First-principles data

- RbKBaYSe3I in P21/m: r²SCAN with the gap of HSE06, with independent particles imaginary part of the film's refractive index at 193 nm 1.17, thin-film refractive index (n) at λ = 193 nm 2.21
- Sc$_2$SiSe in I4$_1$/amd: r²SCAN, with independent particles imaginary part of the film's refractive index at 193 nm 1.70, thin-film refractive index (n) at λ = 193 nm 1.82